First-principles data

At the r2SCAN level, Ca3Ni7Ga2 in R-3m shows a cell volume per atom of 15 Å³/atom.
At the r2SCAN+rVV10 level, Co$_{2}$CuIn in P4/mmm shows a cell volume per atom of 13 Å³/atom.
At the r2SCAN+rVV10 level, Ge(SO$_{4}$)$_{2}$ in C2/c shows a cell volume per atom of 13 Å³/atom.
At the r2SCAN+rVV10 level, SnS3 in P21/m shows a cell volume per atom of 31 Å³/atom.
According to PET-OMAD-S (machine-learned potential), La$_{3}$YSc$_{2}$O$_{6}$ in C2/m (uniaxially strained by -1% along [001]) has a cell volume per atom of 20 Å³/atom.
According to r2SCAN, CaPtSn$_{4}$ in P2$_{1}$/m has a cell volume per atom of 25 Å³/atom.
According to r2SCAN, BaCo2In9 in P6/mmm has a cell volume per atom of 23 Å³/atom.
At the HISS level, BaMgBi$_{2}$ in I4/mmm shows a cell volume per atom of 34 Å³/atom.